[r²SCAN+rVV10] K3LaEr2Se6 (C2/m, no. 12): dNN(Er–Se) = 2.86 Å, dNN(La–Se) = 2.99 Å, dNN(K–Se) = 3.21 Å
[r2SCAN] Ti2TaPd9 (P4/mmm, no. 123): dNN(Ti–Pd) = 2.72 Å, closest Pd–Pd contact distance = 2.76 Å, dNN(Ta–Pd) = 2.76 Å
[r2SCAN] Sm3FeAlS7 (P6_3, no. 173): dNN(Al–S) = 2.23 Å, dNN(Fe–S) = 2.49 Å, dNN(Sm–S) = 2.81 Å
[r2SCAN] dicalcium silicide (Fm-3m, no. 225): dNN(Ca–Si) = 3.10 Å